Computed values

r²SCAN+rVV10 predicts that CsThSe2F (P21/m) has a unit cell volume (10 atoms) of 332.4 Å³.
r²SCAN+rVV10 predicts that Ga2Te3 (I-42d) has a unit cell volume of 1235 Å³ and a number of atoms in the cell of 40.
r²SCAN+SOC gives Ti2NbPd (Fm-3m) a unit cell volume of 255.7 Å³ and a number of formula units Z of 4.
GGA-PBE gives Mn2FeCo3Ni6 (Pmm2) a unit cell volume of 134.8 Å³ and a number of formula units Z of 1.